compound & space group & system & functional & remark & result \\
\hline
rubidium sodium vanadium chloride (Rb2NaVCl6) & Fm-3m, No. 225 & - & r2SCAN+U+rVV10 & - & effective density of valence states at 300 K 2.8e+20 per cm³; distance to the next valence band of its spin 0.06 eV; distance to the valence top of the other spin 0.81 eV \\
C6H14O2S2 & P-1 & - & DFT-r2SCAN & - & r2SCAN gap without the coupling 4.57 eV \\
Cu3Ge4Na2O12 & P-1, No. 2 & calculated at 300 K & DFT-r2SCAN & - & cubic forces at classical thermal displacements percent of harmonic 17; four phonon percent of heat carrying phonons scattering 21; tunnelling percent of conductivity 18 \\
lanthanum aluminum chromium selenide (La3AlCrSe7) & P1, No. 1 & calculated at 300 K & r2SCAN+rVV10 & - & lattice thermal conductivity 0.65 W/(m K); isotopically pure lattice thermal conductivity 0.65 W/(m K); lattice thermal conductivity in 100 nm grains 0.57 W/(m K); lattice thermal diffusivity 0.42 mm²/s; isochoric heat capacity 1.54 MJ/(m³ K); heat capacity weighted anharmonic linewidth percent of frequency 4.1 \\
Bi3InMo2O12 & C2/c & F on O's site, site 8f at 0.05 0.29 0.53, in the growth that favours it most & r2SCAN with HSE06 band edges & further charges may be stable & formation energy with Fermi level at valence band top (charge +1) -2.44 eV; formation energy with Fermi level at valence band top (charge 0) 0.50 eV; formation energy with Fermi level at valence band top (charge -1) 4.85 eV \\
C18H30N4O8S2 & P-1, No. 2 & - & r2SCAN+rVV10 & - & field gradient Vzz (S) -20.2 ×10²¹ V/m²; field gradient's asymmetry (S) 0.36; quadrupole coupling size (S) 33.9 MHz; highest NQR line (S) 17.3 MHz \\
Ba3Pt7Cu2 intermetallic & R-3m, No. 166 & neutral platinum vacancy defect (7-fold site), supercell of 36 atoms & DFT-r2SCAN & - & density of states within about 0.4 eV of the Fermi level 0.395 states/eV per atom \\
CuP4O11 (copper ultraphosphate) & P-1, No. 2 & - & DFT-HSE06 & - & calculated least direct gap 4.72 eV \\
titanium cobalt arsenide (TiCoAs) & Pnma, No. 62 & (001) slab, top layer Co, then As & DFT-r2SCAN & - & tensile surface stress averaged over directions 2.4 N/m \\
Ba8RhPd5 intermetallic & I-4, No. 82 & - & DFT-r2SCAN & - & states at the Fermi level 0.61 per eV per atom \\
vanadium beryllium silicide (V2Be3Si) & P6_3/mmc, No. 194 & - & DFT-r2SCAN & - & volume 10.1 Å³ per atom \\
La7PdPt4 intermetallic & Cm, No. 8 & - & DFT-r2SCAN & metallic, and in good metals electrons carry most of the heat & bulk over shear modulus 4.00; longitudinal sound speed 2.95 km/s; transverse sound speed 1.28 km/s; mean sound speed 1.44 km/s; Debye temperature 139 K; minimum lattice thermal conductivity 0.32 W/(m K) \\
LaNi2(111) [Fd-3m]/GeSe(100) [Pnma] interface & - & - & r2SCAN+rVV10 & - & shortest distance across 2.26 Å; interface dipole -0.774 eV \\
Lu2In3Ga3N8 & P3m1 & - & Hartree-Fock & - & calculated smallest direct gap 8.304 eV \\
Ca3IrAg & Fmmm & - & DFT-r2SCAN & - & resistivity times mean free path along worst axis 32.6 ×10⁻¹⁶ Ω m² \\
Hf11Co4Al9 & Cmmm & - & DFT-r2SCAN & - & states at the Fermi level 0.40 per eV per atom \\
FeO7SbY2 & Imma, No. 74 & calculated at 300 K & r2SCAN+U & - & lattice thermal conductivity 2.5 W/(m K); isotopically pure lattice thermal conductivity 2.5 W/(m K); lattice thermal conductivity in 100 nm grains 2.1 W/(m K); lattice thermal diffusivity 0.95 mm²/s; isochoric heat capacity 2.62 MJ/(m³ K); heat capacity weighted anharmonic linewidth percent of frequency 4.9 \\
Nb6RuIn & Pm-3 & - & DFT-r2SCAN & - & phonon energy below which half of the resistivity at 77 K lies 16 meV \\
IrTaO4 & I41md & electrons & HSE06 + SOC & - & Seebeck coefficient at 300 K (doping 1e+18 per cm³) -596 μV/K; Seebeck coefficient at 300 K (doping 1e+19 per cm³) -398 μV/K; Seebeck coefficient at 300 K (doping 1e+20 per cm³) -207 μV/K; Seebeck coefficient at 300 K (doping 1e+21 per cm³) -92 μV/K \\
PdCu2Sn2 intermetallic & P-6m2, No. 187 & - & DFT (LDA) & - & formation energy -0.07 eV per atom \\
cesium manganese phosphide (CsMnP) & P4/nmm, No. 129 & calculated at 600 K & r2SCAN+rVV10 & - & lattice thermal conductivity within one 100 nm grain (a) 1.8 W/(m K); lattice thermal conductivity within one 100 nm grain (b) 1.8 W/(m K); lattice thermal conductivity within one 100 nm grain (c) 0.46 W/(m K) \\
PbCl4 (lead tetrachloride) & I-42m, No. 121 & - & vdW-DF-cx & - & lowest optical phonon at the zone centre (negative if imaginary) 52.23 cm⁻¹ \\
TiRh & P4/mmm & Rh 3d core level, reference: rhodium, in space group 225 & DFT-r2SCAN & - & binding energy from the Fermi level 307.47 eV; binding energy shift 0.27 eV; initial state part of the shift 0.13 eV; screening part of the shift 0.14 eV \\
BiGeTe3 & P2_1/m, No. 11 & - & r2SCAN+rVV10 & - & reflectance (450 nm) 63 %; reflectance (550 nm) 60 %; reflectance (633 nm) 53 %; reflectance (650 nm) 51 % \\